{"compound": "trigonal ZrNbSi", "space_group": "P3m1", "method": "MACE-MPA-0 (machine-learned potential)", "frequency of the lowest Γ-point optical mode (negative values denote imaginary frequencies) [1/cm]": 128.1}